Simulation summary

* Ba2MnZrO6 in Fm-3m: r2SCAN+U vibrational free energy (50 K) 58 meV/atom, vibrational free energy (100 K) 57 meV/atom, vibrational free energy (200 K) 47 meV/atom, vibrational free energy (298 K) 29 meV/atom, vibrational free energy (600 K) -63 meV/atom, vibrational free energy (1000 K) -242 meV/atom
* Lu3ScO6 in R-3: r²SCAN vibrational free energy (50 K) 61 meV/atom, vibrational free energy (100 K) 59 meV/atom, vibrational free energy (200 K) 50 meV/atom, vibrational free energy (298 K) 32 meV/atom, vibrational free energy (600 K) -58 meV/atom, vibrational free energy (1000 K) -234 meV/atom
* ErAgTe<sub>2</sub> in No. 113: r2SCAN+rVV10 vibrational free energy (50 K) 16 meV/atom, vibrational free energy (100 K) 7 meV/atom, vibrational free energy (200 K) -25 meV/atom, vibrational free energy (298 K) -69 meV/atom, vibrational free energy (600 K) -249 meV/atom, vibrational free energy (1000 K) -547 meV/atom
* Ba<sub>3</sub>InSe<sub>4</sub>Br in No. 140: r2SCAN+rVV10 vibrational free energy (50 K) 18 meV/atom, vibrational free energy (100 K) 10 meV/atom, vibrational free energy (200 K) -21 meV/atom, vibrational free energy (298 K) -63 meV/atom, vibrational free energy (600 K) -238 meV/atom, vibrational free energy (1000 K) -529 meV/atom
* PdBi<sub>2</sub> in No. 139: r2SCAN+rVV10 vibrational free energy (50 K) 10 meV/atom, vibrational free energy (100 K) -1 meV/atom, vibrational free energy (200 K) -39 meV/atom, vibrational free energy (298 K) -89 meV/atom, vibrational free energy (600 K) -289 meV/atom, vibrational free energy (1000 K) -614 meV/atom
* BaTi<sub>2</sub>F<sub>10</sub> in No. 15: r²SCAN vibrational free energy (50 K) 55 meV/atom, vibrational free energy (100 K) 53 meV/atom, vibrational free energy (200 K) 40 meV/atom, vibrational free energy (298 K) 20 meV/atom, vibrational free energy (600 K) -82 meV/atom, vibrational free energy (1000 K) -274 meV/atom
* Ca<sub>3</sub>Sb<sub>2</sub> in No. 164: r2SCAN+rVV10 vibrational free energy (50 K) 23 meV/atom, vibrational free energy (100 K) 18 meV/atom, vibrational free energy (200 K) -7 meV/atom, vibrational free energy (298 K) -43 meV/atom, vibrational free energy (600 K) -197 meV/atom, vibrational free energy (1000 K) -461 meV/atom
* RbOH·H2O in Cmc21: r²SCAN vibrational free energy (50 K) 175 meV/atom, vibrational free energy (100 K) 172 meV/atom, vibrational free energy (200 K) 160 meV/atom, vibrational free energy (298 K) 143 meV/atom, vibrational free energy (600 K) 64 meV/atom, vibrational free energy (1000 K) -83 meV/atom